{"formula": "La2SbN", "sg": "P4/nmm, no. 129", "xc": "r²SCAN+rVV10", "energy above the convex hull [meV per atom]": 0.0, "atomisation energy per atom [eV/atom]": 5.62, "N(E_F) [per eV per atom]": 0.05, "bare electronic specific heat coefficient γ [mJ/(mol K²)]": 0.48, "mass density [g/cm^3]": 6.40, "energy of formation including the spin-orbit interaction [eV/atom]": -1.611}
{"formula": "Nb2NiSeS4", "sg": "Cmcm", "xc": "r²SCAN+rVV10", "energy above the convex hull [meV per atom]": 65, "atomisation energy per atom [eV/atom]": 5.18, "N(E_F) [per eV per atom]": 0.21, "bare electronic specific heat coefficient γ [mJ/(mol K²)]": 3.92, "mass density [g/cm^3]": 4.67}
{"formula": "VRu3", "sg": "Pm-3m", "xc": "PBEsol+DMFT", "electronic specific heat coefficient [mJ/(mol K²)]": 12.476}
{"formula": "Sr4SbAsO", "sg": "I4mm, no. 107", "xc": "r²SCAN+rVV10", "heat capacity at 50 K and constant volume [J/(mol K)]": 74.9, "heat capacity at 100 K and constant volume [J/(mol K)]": 126.0, "heat capacity at 200 K and constant volume [J/(mol K)]": 156.8, "heat capacity at 298 K and constant volume [J/(mol K)]": 165.9, "heat capacity at 600 K and constant volume [J/(mol K)]": 172.2, "heat capacity at 1000 K and constant volume [J/(mol K)]": 173.6}
{"formula": "B20 CoGe", "xc": "PBEsol+DMFT", "electronic specific heat coefficient [mJ/(mol K²)]": 1.630}
{"formula": "Au2Ag3Ca4", "sg": "P-3m1, no. 164", "xc": "DFT-r2SCAN", "energy above the convex hull [meV per atom]": 58, "atomisation energy per atom [eV/atom]": 3.13, "N(E_F) [per eV per atom]": 0.44, "bare electronic specific heat coefficient γ [mJ/(mol K²)]": 9.45, "mass density [g/cm^3]": 6.77, "energy of formation including the spin-orbit interaction [eV/atom]": -0.490}
{"formula": "Ni6ZnIn", "sg": "P-6m2", "xc": "PBEsol+DMFT", "electronic specific heat coefficient [mJ/(mol K²)]": 77.872}
{"formula": "GaPd2As", "sg": "P2_1/c, no. 14", "xc": "DFT-r2SCAN", "energy above the convex hull [meV per atom]": 42, "atomisation energy per atom [eV/atom]": 3.97, "N(E_F) [per eV per atom]": 0.26, "bare electronic specific heat coefficient γ [mJ/(mol K²)]": 2.44, "mass density [g/cm^3]": 9.11}